r2SCAN+rVV10 gives BaCdSiTe4 in I222, #23 a unit cell volume (Z = 2) of 497.4 Å³.

DFT (LDA) gives Al2Ti in I4/mmm, #139 a conventional cell volume of 92.70 Å³, a number of atoms in the cell of 6 and a volume per atom of 15.45 Å³.

PET-OMat-S (machine-learned potential) gives Cu2GaAlS4 in I-4 a unit-cell volume of 302.5 Å³ and a number of formula units Z of 2.

DFT-r2SCAN predicts that As3K3Na3OTc in P63mc, #186 has a unit-cell volume (Z = 2) of 583.9 Å³.

DFT-PBEsol gives Al3Au4GaMg4 in P-43m, #215 a unit-cell volume of 235.9 Å³, a number of atoms in the cell of 12 and a volume per atom of 19.66 Å³.

MACE-MPA-0 (machine-learned potential) gives beta′-molybdenum trioxide in P21/c, #14 (remark: doubtful) a volume of the conventional unit cell (Z = 8) of 470.5 Å³ and a volume per atom of 14.70 Å³.

r2SCANh gives KNbS2 in P63/mmc, #194 a conventional cell volume (Z = 2) of 160.2 Å³.

PET-OMat-S (machine-learned potential) predicts that Co2GeZn in P4/mmm, #123 has a unit cell volume of 47.84 Å³ and a number of formula units Z of 1.

DFT-r2SCAN gives DyMn2O6 in P-31m a cell volume (9 atoms) of 100.3 Å³.

rVV10 predicts that C10H5FN2 in P-1, #2 has a volume of the unit cell (Z = 2) of 394.6 Å³.

DFT-r2SCAN predicts that rock-salt YSe in Fm-3m has a volume of the unit cell of 191.0 Å³, a number of formula units Z of 4 and a volume per atom of 23.87 Å³.

DFT-PBEsol gives AuCuSn in I4/mmm, #139 a cell volume of 212.8 Å³ and a number of atoms in the cell of 12.

DFT-r2SCAN predicts that TiW7 in P-4m2, #115 has a unit cell volume (8 atoms) of 128.8 Å³.

rMS-RPBEl gives C3Hf4Se in Cmmm, #65 a unit-cell volume of 226.5 Å³ and a number of formula units Z of 2.

PW91 predicts that GaAl2 in P-3m1 has a volume of the conventional unit cell (3 atoms) of 51.89 Å³.

DFT-PBE predicts that Ir4TaTi in F-43m, #216 has a conventional cell volume of 385.2 Å³ and a number of atoms in the cell of 24.

DFT-HSE06 predicts that Pb5O8 in R-3m has a volume of the conventional unit cell (hexagonal axes) of 671.2 Å³ and a number of formula units Z of 3.

DFT-r2SCAN gives AgAl4 in R-3m, #166 a cell volume (hexagonal axes, 15 atoms) of 242.7 Å³ and a volume per atom of 16.18 Å³.

DFT-r2SCAN gives MgP2Pd3 in C2/m, #12 a cell volume (Z = 4) of 381.6 Å³ and a volume per atom of 15.90 Å³.

r2SCAN+U gives CeCo(PO4)2 in C2/m a unit-cell volume of 298.1 Å³, a number of formula units Z of 2 and a volume per atom of 12.42 Å³.

DFT-r2SCAN gives Al2N4SiZn in I-4, #82 a unit cell volume (Z = 2) of 165.0 Å³.

DFT-PBEsol gives CoPd4In in Cmmm a conventional cell volume (12 atoms) of 176.3 Å³.

DFT-r2SCAN predicts that Be2CoNi2Zr in Cmmm, #65 has a unit cell volume of 136.2 Å³, a number of atoms in the cell of 12 and a volume per atom of 11.35 Å³.

DFT-r2SCAN predicts that orthorhombic bismuth nickelate in Pnma, #62 has a unit cell volume (20 atoms) of 223.8 Å³.

DFT-PBEsol predicts that In4PAs3 in P-4m2 has a unit cell volume (8 atoms) of 220.2 Å³.

PET-OMAD-S (machine-learned potential) predicts that Cu2Si2Zr in Fmmm, #69 has a unit-cell volume (Z = 4) of 280.7 Å³.

DFT-r2SCAN gives Y2IrAlH12 in I-42d a volume of the conventional unit cell (64 atoms) of 630.4 Å³.

DFT-r2SCAN gives Mn2STe in P3m1, #156 (remark: not the ground state) a unit cell volume of 108.4 Å³, a number of formula units Z of 1 and a volume per atom of 27.09 Å³.

r2SCAN+rVV10 gives gallium tribromide in P21/c, #14 a unit cell volume of 505.1 Å³ and a number of formula units Z of 4.

PW91 gives alpha-hafnium a unit cell volume (2 atoms) of 44.82 Å³.

DFT-HSE06 predicts that LaLiMgPd2 in F222, #22 has a unit cell volume of 411.4 Å³, a number of atoms in the cell of 20 and a volume per atom of 20.57 Å³.

DFT (LDA) predicts that PbCdTe2 in P3m1 has a unit-cell volume (Z = 1) of 153.4 Å³.